Computed values

## CsRbPtH4 [I-4m2]
r2SCAN0 results
calculated energy band gap: 4.43 eV

## YLuK2F8 [P4/mmm]
BEEF-vdW results
remark: doubtful: it includes the strain energy of another functional's geometry
formation energy from the elements: -3.77 eV atom⁻¹

## olivine-type Mg2SiSe4, Se_Si
DFT-HSE06 results
(2-/-) CTL above the VBM: 1.95 eV
(2-/-) CTL below the CBM: 1.12 eV
(4-/2-) CTL above the VBM: 2.96 eV
(4-/2-) CTL below the CBM: 0.11 eV

## 2H-silver cobalt oxide [P63/mmc], Ag interstitial migration, ion charge: 1, path: the easiest
r2SCAN+U on a learned potential's paths results
migration energy ΔEm: 0.12 eV

## AgInSe2 [C2/m]
SG4 results
electronic DOS in a window of about ±0.4 eV centered on the Fermi energy: 0.354 states/eV per atom

## tetragonal zircon BVO [I41/amd], under uniaxial strain of +4.5% in the [001] direction
HSE06+BSE results
exciton binding energy (lowest direct state): 0.440 eV
E_opt (first bright exciton): 3.235 eV
refractive index at λ = 589 nm from the Bethe–Salpeter equation: 2.518
experimental value: unstrained BiVO4 (phase not stated): refractive index 2.45 (single crystal, at 670 nm, mean refractive index)

## NiGeO3 [Pmma]
r2SCAN+U results
2p orbital population per O atom (occupied states): 5.1
normalized first moment of the occupied O 2p projected density of states about the VBM: -3.78 eV

## Ba3MgGeN4 [Pnna]
DFT-r2SCAN results
effective mass of electrons: 0.46 mₑ

## Fe3CuSb12 [R-3]
DFT-r2SCAN results
atomic volume: 24.0 Å3/atom

## SrPbHf2O6 [Imm2], -2% uniaxial strain along [001]
DFT-r2SCAN results
lowest zone-centre optic mode frequency (negative when imaginary): 30.20 1/cm
one-third of the trace of the high-frequency dielectric tensor: 4.908
long-wavelength index of refraction (isotropic average): 2.216

## La2Au3Cu [Pmm2], neutral V_Cu, supercell size: 24 atoms, reference: pure elements
DFT-PBEsol results
defect formation energy: 0.54 eV

## Ba2ZnIn [P4/mmm]
DFT-r2SCAN results
product of resistivity and electron mean free path in the ab plane: 33.06 10⁻¹⁶ Ω m²
(ρλ)_c: 14.58 10⁻¹⁶ Ω m²

## ZnSiSb2 [I-42d], holes
HSE06 + SOC results
maximum PF/τ at 300 K: 4.5 ×10¹⁰ W/(m K² s)
maximum PF/τ at 600 K: 17 ×10¹⁰ W/(m K² s)
maximum PF/τ at 900 K: 36 ×10¹⁰ W/(m K² s)

## Sc3AuGa3 [Imm2]
DFT-r2SCAN results
shortest Au–Ga bond length: 2.51 Å
minimum Ga–Ga interatomic distance: 2.56 Å
shortest Sc–Ga bond length: 2.85 Å

## Mg2TeSe [I-42d]
r2SCAN+rVV10 results
rms thermal displacement of Mg atoms parallel to c at 298 K: 0.131 Å
298 K rms displacement ⟨u_⊥c²⟩^(1/2) of magnesium atoms: 0.132 Å
rms thermal displacement of Te atoms parallel to c at 298 K: 0.124 Å
298 K rms displacement ⟨u_⊥c²⟩^(1/2) of tellurium atoms: 0.122 Å
rms thermal displacement of Se atoms parallel to c at 298 K: 0.116 Å
298 K rms displacement ⟨u_⊥c²⟩^(1/2) of selenium atoms: 0.120 Å

## Nb6Mo5Ge [Immm]
DFT-r2SCAN results
perceptual lightness L*: 82
a* value: 0.00
colour coordinate b*: 3
chroma in the CIE L*a*b* colour space: 3